Computed values

According to r²SCAN, Sc3Pd2Ga [P4/mmm] has a ΔE_hull of 4 meV per atom, an E_coh of 4.68 eV per atom, a DOS at E_F of 0.63 per eV per atom, a γ_band of 8.94 mJ/(mol K²) and a ρ of 6.36 g/cc.
According to r²SCAN, YPt2Sn [P63/mmc] has a ΔE_hull of 0.0 meV per atom, an E_coh of 5.77 eV per atom, a DOS at E_F of 0.44 per eV per atom, a γ_band of 4.16 mJ/(mol K²), a ρ of 12.31 g/cc and a formation energy with SOC of -1.052 eV per atom.
According to r²SCAN, orthorhombic In4Au2Sr [No. 65] has a ΔE_hull of 79 meV per atom, an E_coh of 3.04 eV per atom, a DOS at E_F of 0.31 per eV per atom, a γ_band of 5.18 mJ/(mol K²), a ρ of 8.92 g/cc and a formation energy with SOC of -0.438 eV per atom.
According to r²SCAN, Ca2Au5Al3 [Cmc21] has a ΔE_hull of 84 meV per atom, an E_coh of 3.82 eV per atom, a DOS at E_F of 0.35 per eV per atom, a γ_band of 8.3 mJ/(mol K²), a ρ of 9.72 g/cc and a formation energy with SOC of -0.632 eV per atom.